RPBE gives NbN (space group #109) a volume of the conventional unit cell (Z = 4) of 88.68 Å³.
AM05 gives Rb (space group #229) a volume of the conventional unit cell (2 atoms) of 182.4 Å³.
r2SCAN+rVV10 predicts that AgTmTe2 (space group P3m1) has a volume of the conventional unit cell (4 atoms) of 123.0 Å³.
r2SCAN gives Mo$_{3}$N (space group #38) a volume of the conventional unit cell of 103.6 Å³ and a number of formula units Z of 2.
PBEsol gives VMoMn$_{2}$Co$_{12}$ (space group #44) (remark: doubtful: the cells may be in different spin or electronic states, so their differences needn't come from the stated change) a volume of the conventional unit cell of 335.9 Å³ and a number of formula units Z of 2.
HSE06 predicts that GeTa$_{2}$C$_{2}$Sn (space group #119) has a volume of the conventional unit cell of 208.9 Å³ and a number of formula units Z of 2.
r2SCAN+SOC predicts that TiTaZn$_{4}$ (space group #123) has a volume of the conventional unit cell of 89.12 Å³ and a number of formula units Z of 1.
r2SCAN gives Li4Zn4As3P (space group Cm) a volume of the conventional unit cell of 388.2 Å³ and a number of formula units Z of 2.
r2SCAN gives ScPtIn (space group #189) a volume of the conventional unit cell (9 atoms) of 174.6 Å³.
r2SCAN predicts that V$_{2}$NiRu (space group #123) has a volume of the conventional unit cell (Z = 1) of 50.36 Å³.
rev-vdW-DF2 gives Cs$_{2}$TlScCl$_{6}$ (space group #123) a volume of the conventional unit cell of 331.8 Å³, a number of formula units Z of 1 and a volume per atom of 33.18 Å³.
PET-OMAD-S (machine-learned potential) predicts that TiZnAl (space group #71) has a volume of the conventional unit cell of 181.7 Å³ and a number of formula units Z of 4.